Computed values

* OsOF4 [P212121], 189Os Mössbauer spectrum: r2SCAN+rVV10 mean isomer shift δ (vs. ¹⁸⁹Ir source) -0.47 mm/s